First-principles data

r2SCAN with HSE06 band edges predicts that a H_{i} center in Hf2Pd2AlSb (No. 122) (in the growth regime where the defect forms most readily) (remark: further charges may be stable) has a formation energy with Fermi level in mid gap of 1.03 eV. r2SCAN with HSE06 band edges predicts that a F_{O} center in Sr4Cu2O7 (No. 14) (defect on 4e at 0.31, 0.73, 0.19, at the chemical potentials of the phases the host would decompose to) (remark: further charges may be stable) has a formation energy with Fermi level in mid gap of 0.49 eV. r2SCAN+rVV10 with HSE06 band edges predicts that a Ba_{i} center in Ba2ZnSb2 (No. 72) (in the growth regime where the defect forms most readily) (remark: further charges may be stable) has a formation energy with Fermi level in mid gap of 2.70 eV. r2SCAN with HSE06 band edges gives a Pb_{Bi} center in BiGaIr2S6 (No. 11) (in the growth regime where the defect forms most readily) a formation energy with Fermi level in mid gap of 0.26 eV. r2SCAN+rVV10 with HSE06 band edges gives In vacancy in In7AlP8 (F-43m) (site 4a at 0 0 0, in the growth that favours it most) (remark: further charges may be stable) a formation energy with Fermi level in mid gap of 2.21 eV. r2SCAN with HSE06 band edges predicts that vanadium at the Sn position in Cu2MgSnS4 (No. 121) (in the growth regime where the defect forms most readily) has a formation energy with Fermi level in mid gap of 1.00 eV. r2SCAN with HSE06 band edges predicts that a Cd_{Li} center in rock-salt LiH (in the growth regime where the defect forms most readily) (remark: further charges may be stable) has a formation energy with Fermi level in mid gap of 1.67 eV. r2SCAN with HSE06 band edges predicts that a H_{i} center in YMgInS4 (No. 74) (in the growth regime where the defect forms most readily) has a formation energy with Fermi level in mid gap of 0.44 eV.